Simulation summary

Na6Mn5S8 (sodium manganese sulfide) (C2) was studied in a learned potential, which relaxed it where DFT didn't, where its equilibrium volume predicted by a machine-learned interatomic potential equals 23.56 Å3/atom, its formation energy E_f from a purely MLIP-based relaxation equals -1.168 eV atom⁻¹ and its ML-predicted energy above hull at the ML-relaxed geometry equals 64 meV/atom.
SrRh4As4 (I4/m) was studied in a learned potential, which relaxed it where DFT didn't, where its equilibrium volume predicted by a machine-learned interatomic potential equals 18.51 Å3/atom, its formation energy E_f from a purely MLIP-based relaxation equals -0.558 eV atom⁻¹ and its ML-predicted energy above hull at the ML-relaxed geometry equals 165 meV/atom.
Within the learned potential PET-MAD, at its own relaxed structure and not DFT's, Th2CF2 (R-3m) is found to have an equilibrium volume predicted by a machine-learned interatomic potential of 17.60 Å3/atom, a formation energy E_f from a purely MLIP-based relaxation of -2.480 eV atom⁻¹ and a ML-predicted energy above hull at the ML-relaxed geometry of -5 meV/atom.
Within a learned potential, which relaxed it where DFT didn't, Li2OsO4 (P-421m) is found to have an equilibrium volume predicted by a machine-learned interatomic potential of 9.12 Å3/atom, a formation energy E_f from a purely MLIP-based relaxation of -1.541 eV atom⁻¹ and a ML-predicted energy above hull at the ML-relaxed geometry of 31 meV/atom.